{"formula": "Sc2NiSn", "sg": "P2_1/m", "xc": "r2SCAN", "real part of the dielectric constant at a wavelength of 633 nm": -0.52, "imaginary part of the dielectric function at 633 nm": 17}
{"formula": "SrMg11Cu", "sg": "C2/m", "xc": "r2SCAN", "real part of the dielectric constant at a wavelength of 633 nm": -24, "imaginary part of the dielectric function at 633 nm": 15}
{"formula": "Ca3Ga4Ge2", "sg": "C2/m", "xc": "r2SCAN", "real part of the dielectric constant at a wavelength of 633 nm": 15, "imaginary part of the dielectric function at 633 nm": 16}
{"formula": "La2MoC2", "sg": "Pnma", "xc": "r2SCAN", "real part of the dielectric constant at a wavelength of 633 nm": 1.7, "imaginary part of the dielectric function at 633 nm": 13}
{"formula": "La2Pd2SiP", "sg": "P-6m2", "xc": "r2SCAN", "real part of the dielectric constant at a wavelength of 633 nm": 0.94, "imaginary part of the dielectric function at 633 nm": 13}
{"formula": "CuZnSn2As4", "sg": "I-4", "xc": "r2SCAN+rVV10", "real part of the dielectric constant at a wavelength of 633 nm": 7.9, "imaginary part of the dielectric function at 633 nm": 9.2}
{"formula": "SrMgPt2Zn2", "sg": "P-3m1", "xc": "r2SCAN", "real part of the dielectric constant at a wavelength of 633 nm": -4.6, "imaginary part of the dielectric function at 633 nm": 11}
{"formula": "SrBiAuSe3", "sg": "P21/m", "xc": "r2SCAN+rVV10", "real part of the dielectric constant at a wavelength of 633 nm": 13, "imaginary part of the dielectric function at 633 nm": 4.1}